Simulation summary

Formula & Symmetry & Functional & K/G & Longitudinal speed of sound [km/s] & Transverse acoustic velocity [km/s] & v$_{m}$ [km/s] & Debye temperature (Θ$_{D}$) [K] & κ$_{L}$,min [W m⁻¹ K⁻¹] \\
\hline
C7H8N6O2S & P-1 & r²SCAN+rVV10 & 2.32 & 3.97 & 2.08 & 2.33 & 323 & 0.98 \\
antifluorite Na2S & Fm-3m & DFT-r2SCAN & 1.56 & 5.52 & 3.24 & 3.59 & 376 & 0.83 \\